First-principles data

Compound, Space group, Method, Average volume per atom [Å3/atom]
YNb2O6, Pnma, r2SCAN, 12.2